DFT results

Task: estimate the r²SCAN result for PRu₂ (Fm-3m).
Answer: unit-cell volume (Z = 4) 167.5 Å³

Task: estimate the HISS result for Ca₄N₄SSe (C2).
Answer: unit cell volume (20 atoms) 375.1 Å³